First-principles data

SnTl4S4 [P2/m] | r²SCAN+rVV10 | volume of the unit cell (9 atoms) 251.2 Å³
ordered Cs0.75Rb0.25Au [Pm-3m] | LDA | volume of the unit cell (8 atoms) 322.0 Å³
Ni5La9O19 [Fmm2] | r²SCAN | volume of the unit cell 1870 Å³ | number of atoms in the cell 132 | volume per atom 14.17 Å³
Ga2Fe2Sb2O9 [Pbam] | r²SCAN+U | volume of the unit cell (Z = 2) 396.3 Å³ | volume per atom 13.21 Å³
Cu2AcLaGe2 [P-3m1] | r²SCAN | volume of the unit cell 137.9 Å³ | number of atoms in the cell 6 | volume per atom 22.98 Å³
W2MoS4Se2 [P-3m1] | rev-vdW-DF2 | volume of the unit cell (Z = 1) 167.9 Å³
HgSbP [R3m] | PBEsol | volume of the unit cell (hexagonal axes) 222.2 Å³ | number of formula units Z 3
In4GeS3 [I4/mmm] | r²SCAN+SOC | volume of the unit cell 353.7 Å³ | number of formula units Z 2
BaHg2 [Imma] | PBEsol | volume of the unit cell 356.5 Å³ | number of formula units Z 4
RuCo3Y2Si4 [P-4m2] | r²SCAN (remark: doubtful) | volume of the unit cell 151.0 Å³ | number of formula units Z 1
ordered Sn0.5Si0.5O2 [P-421m] | rigid-ion Morse (force field) | volume of the unit cell (12 atoms) 120.9 Å³
Na4TlCl5 [Immm] | PET-OMAD-S+D3(BJ) (machine-learned potential) | volume of the unit cell (Z = 2) 461.9 Å³
Hf3O7 [Immm] | r²SCAN+rVV10 | volume of the unit cell 217.2 Å³ | number of formula units Z 2
Ba2GeO2S2 [P21/m] | PBEsol | volume of the unit cell (Z = 2) 303.8 Å³
CoPTe [Pca21] | PBEsol | volume of the unit cell 193.3 Å³ | number of atoms in the cell 12
HfPbLi2Se4 [Pmm2] | PBEsol | volume of the unit cell (8 atoms) 182.8 Å³